DFT results

Calculations on Lu3Pd2Ga9 (space group Immm) with DFT (r2SCAN) yield a cell volume (28 atoms) of 485.8 Å³ and a volume per atom of 17.35 Å³.

With DFT (r2SCAN), we obtain for monoclinic rhodium tin telluride RhSnTe (space group No. 14) a unit cell volume (Z = 4) of 271.3 Å³.

Calculations on tetragonal Ta-Nb-W compound Ta3NbW4 (space group No. 123) with DFT-LDA yield a conventional cell volume (8 atoms) of 130.0 Å³.

With hybrid DFT (HSE06), we obtain for Sc2S (space group I4/mmm) a unit cell volume (Z = 4) of 210.2 Å³.